Simulation summary

- BaCaScTiO6 in F-43m: HSE06 volume of the conventional unit cell (40 atoms) 517.2 Å³
- orthorhombic VCuK2S4 in Fddd, no. 70: PBE volume of the conventional unit cell 1654 Å³, number of atoms in the cell 64